Task: estimate the r²SCAN+rVV10 result for SrNiSi (P4/nmm, No. 129).
Answer: net moment 0.00 μB per formula unit

Task: estimate the r²SCAN+U result for CuSiO3 (Pmma, No. 51).
Answer: magnetic moment 0.00 μB per formula unit

Task: estimate the r²SCAN+rVV10 result for Sn2Sb2Se5 (P-3m1, No. 164).
Answer: net moment 0.00 μB/formula unit

Q: What does r²SCAN+rVV10 give for MgTiTe (P3m1, No. 156)?
A: The magnetic moment is 0.25 μB per formula unit.

Task: estimate the r²SCAN+U result for Ca2Mn2O5 (Pbam, No. 55).
Answer: magnetic moment per formula unit 0.00 μB

Task: estimate the r²SCAN+U result for Rb7EuFe6O2(PO4)8 (P-1, No. 2).
Answer: magnetic moment 16.00 μB/formula unit

Q: What does PBE give for Pt2Ga (Pnma)?
A: The magnetic moment is 0.00 μB per formula unit.

Task: estimate the r2SCAN result for SrAg2Sn2 (P4/nmm, No. 129).
Answer: total spin moment per formula unit 0.00 μB

Q: What does r²SCAN+U give for Fr2UI6 (Fm-3m, No. 225)?
A: The total spin moment is 0.00 μB per formula unit.

Q: What does r²SCAN+rVV10 give for Na6BaCl8 (Fm-3m)?
A: The net moment is 0.00 μB/formula unit.

Q: What does BEEF-vdW give for Sn2NiF6 (P-3, No. 147) (remark: other calculations of this phase find no net moment)?
A: The total spin moment is 2.00 μB per formula unit.

Q: What does r2SCAN give for LuScO3 (P-1)?
A: The magnetic moment per formula unit is 0.00 μB.

Task: estimate the HSE06 result for Cs4I3Br (Pmm2).
Answer: magnetic moment per formula unit 0.00 μB

Q: What does r²SCAN+U give for Sc2GaTiO6 (Pna21, No. 33) (remark: the magnetic order is undecided)?
A: The magnetic moment per formula unit is 1.0 μB.

Q: What does r²SCAN+rVV10 give for YAsTe (Pnma, No. 62)?
A: The net magnetic moment per formula unit is 0.00 μB.

Q: What does r²SCAN+rVV10 give for PtRhTe2 (R3m)?
A: The total magnetic moment per formula unit is 0.00 μB.